Compound & Space group & Case & Functional & Remark & Total magnetic moment per atom [μB/atom] \\
\hline
MgTi$_3$N & Pm-3m & - & r2SCAN & - & 0.0 \\
ZrCoPdAl & F-43m & - & r2SCAN & - & 0.0 \\
Zr$_2$Fe$_5$B$_4$ & Fmmm & - & r2SCAN & - & 0.4 \\
TlAg$_2$CeBr$_6$ & R3 & - & r2SCAN+U & - & 0.1 \\
VOCl & C2/m & - & r2SCAN+D3(BJ) & - & 0.7 \\
Ag$_3$ReCl$_7$ & Cm & - & r2SCAN+rVV10 & - & 0.0 \\
Ni$_2$VPO$_7$ & Cm & - & r2SCAN+rVV10 & - & 0.4 \\
Ba$_5$OS$_4$ & R-3m & - & r2SCAN & - & 0.0 \\
HfReS2Se2 & P-3m1 & - & r2SCAN+SOC & - & 0.3 \\
Ca$_2$Fe$_2$O$_5$ & Pnma & - & PBE0 & in its own antiferromagnetic order & 0.0 \\
Ir$_2$Co$_4$AlGa$_5$ & I4/mmm & - & HSE06 & - & 0.3 \\
ZnCuSn$_2$O$_6$ & R3 & - & PBEsol & - & 0.1 \\
FeRh$_6$Zn$_5$ & Immm & - & r2SCAN & - & 0.0 \\
Rb5ZnGeBr3 & P4/nmm & - & r2SCAN & - & 0.0 \\
PtTi3Se6 & R-3 & - & r2SCAN & - & 0.0 \\
VCoSi & Pnma & - & r2SCAN & - & 0.0 \\
hcp Co (0001) surface & - & slab thickness = 6.0 Å & LDA & - & 1.6 \\
Ni$_2$InGaO$_5$ & P-1 & - & r2SCAN+U & - & 0.1 \\
Y$_{10}$In$_3$Te$_3$ & P-62m & - & r2SCAN & - & 0.0 \\
MnIrS$_3$ & R-3 & - & r2SCAN & - & 0.8 \\
K$_3$NpO$_2$F$_5$ & I4$_1$/a & - & r2SCAN+U & - & 0.1 \\
GdPtF$_7$ & P2$_1$/c & - & r2SCAN & - & 0.0 \\
HfSnMoO6 & No. 102 & - & r2SCAN & - & 0.0 \\
LaFe$_4$Si$_2$ & Cmmm & - & r2SCAN & - & 1.4 \\